DFT results

With r2SCAN with HSE06 band edges, we obtain for Hf on La's site in La2Zr2O7 (C2/m) (in the growth that favours it most) a formation energy with Fermi level at valence band top (charge +1) of -3.54 eV, a formation energy with Fermi level at valence band top (charge 0) of 1.55 eV, a formation energy with Fermi level at valence band top (charge -1) of 7.18 eV, a formation energy with Fermi level at valence band top (charge -2) of 12.94 eV and a formation energy with Fermi level at valence band top (charge -3) of 19.27 eV. With r2SCAN+rVV10 with HSE06 band edges, we obtain for a La-on-Ca substitution in orthorhombic SrCa3Te4 (Cmmm, No. 65) (4f (0.25, 0.25, 0.5), growth limit minimizing the defect's ΔHf) a formation energy with Fermi level at valence band top (charge +1) of -1.64 eV. With r2SCAN+rVV10 with HSE06 band edges, we obtain for a Ca-on-Sr antisite defect in orthorhombic Sr2CaP2 (Ibam, No. 72) (in the growth environment that most promotes this defect) a formation energy with Fermi level at valence band top (charge +3) of 1.09 eV, a formation energy with Fermi level at valence band top (charge +2) of 0.72 eV, a formation energy with Fermi level at valence band top (charge 0) of 0.36 eV and a formation energy with Fermi level at valence band top (charge -1) of 2.54 eV. With r2SCAN+rVV10 with HSE06 band edges, we obtain for K on Ba's site in BaAl2Te4 (P4/nbm) (in the growth that favours it most) (remark: further charges may be stable) a formation energy with Fermi level at valence band top (charge 0) of 0.86 eV and a formation energy with Fermi level at valence band top (charge -1) of 1.03 eV. With r2SCAN with HSE06 band edges, we obtain for a Se-on-B antisite defect in monoclinic Ag2B2SeS3 (C2, No. 5) (in the growth environment that most promotes this defect) a formation energy with Fermi level at valence band top (charge +2) of 2.05 eV, a formation energy with Fermi level at valence band top (charge +1) of 1.65 eV, a formation energy with Fermi level at valence band top (charge 0) of 2.29 eV, a formation energy with Fermi level at valence band top (charge -1) of 3.11 eV, a formation energy with Fermi level at valence band top (charge -2) of 5.11 eV and a formation energy with Fermi level at valence band top (charge -3) of 7.19 eV. Calculations on an O-on-As substitution in monoclinic Cd2Sn2AsP3 (C2, No. 5) (in the growth environment that most promotes this defect) with r2SCAN+rVV10 with HSE06 band edges (remark: further charges may be stable) yield a formation energy with Fermi level at valence band top (charge +1) of 1.29 eV, a formation energy with Fermi level at valence band top (charge 0) of 2.13 eV, a formation energy with Fermi level at valence band top (charge -1) of 2.81 eV and a formation energy with Fermi level at valence band top (charge -2) of 4.62 eV. Calculations on a Cr-on-Al substitution in orthorhombic Sr5CaAl2O8F2 (Fmm2, No. 42) (in the growth environment that most promotes this defect) with r2SCAN with HSE06 band edges yield a formation energy with Fermi level at valence band top (charge +3) of -4.21 eV, a formation energy with Fermi level at valence band top (charge +2) of -3.65 eV, a formation energy with Fermi level at valence band top (charge +1) of -2.08 eV, a formation energy with Fermi level at valence band top (charge 0) of 1.18 eV, a formation energy with Fermi level at valence band top (charge -1) of 5.60 eV and a formation energy with Fermi level at valence band top (charge -2) of 10.72 eV. Calculations on a Si-on-Zn substitution in ZnO (zinc oxide) (in the growth environment that most promotes this defect) with r2SCAN with HSE06 band edges (remark: further charges may be stable) yield a formation energy with Fermi level at valence band top (charge +2) of -4.06 eV, a formation energy with Fermi level at valence band top (charge +1) of -1.67 eV and a formation energy with Fermi level at valence band top (charge 0) of 0.83 eV.